Calculated properties

Compound; Symmetry; Functional; Phonon contribution to the Helmholtz free energy (T = 50 K) [meV per atom]; Phonon contribution to the Helmholtz free energy (T = 100 K) [meV per atom]; Phonon contribution to the Helmholtz free energy (T = 200 K) [meV per atom]; Phonon contribution to the Helmholtz free energy (T = 298 K) [meV per atom]; Phonon contribution to the Helmholtz free energy (T = 600 K) [meV per atom]; Phonon contribution to the Helmholtz free energy (T = 1000 K) [meV per atom]
rhombohedral Ag2NiCr3Se8; R-3m; r2SCAN meta-GGA; 29; 25; 5; -27; -165; -409
orthorhombic ScTaP; Pnma; r2SCAN meta-GGA; 42; 41; 28; 6; -103; -306
trigonal CuNiInF6; P-31c; r2SCAN+U; 45; 42; 27; 3; -111; -320
BaAsSe3; P21/c; r2SCAN+rVV10; 23; 17; -10; -48; -209; -481
trigonal PtS2O6F2; P-3; r2SCAN+rVV10; 87; 84; 72; 53; -36; -207
CuUO4; P21/c; r2SCAN meta-GGA; 59; 57; 45; 26; -71; -256
monoclinic KOH·4H2O; P2_1/c; r2SCAN+rVV10; 211; 209; 202; 190; 129; 10
orthorhombic Ag2HgSiSe2S2; Fmm2; r2SCAN meta-GGA; 29; 22; -5; -42; -199; -465